the learned potential PET-MAD, at its own relaxed structure and not DFT's run on Sr2GeO4 in P21/m finished: volume in a learned potential, at its own relaxed structure = 15.22 Å³ per atom, formation energy in a learned potential, at its own relaxed structures = -2.669 eV per atom, energy above rivals in a learned potential, at its own relaxed structures = 90 meV per atom
the learned potential PET-OMat, at its own relaxed structure and not DFT's run on NdTi5Sb in R3m finished: volume in a learned potential, at its own relaxed structure = 21.49 Å³ per atom, formation energy in a learned potential, at its own relaxed structures = -0.278 eV per atom, energy above rivals in a learned potential, at its own relaxed structures = 59 meV per atom
the learned potential PET-OMATPES, at its own relaxed structure and not DFT's run on Ti2TaVN6 in P-3 finished: volume in a learned potential, at its own relaxed structure = 13.12 Å³ per atom, formation energy in a learned potential, at its own relaxed structures = -1.240 eV per atom, energy above rivals in a learned potential, at its own relaxed structures = 141 meV per atom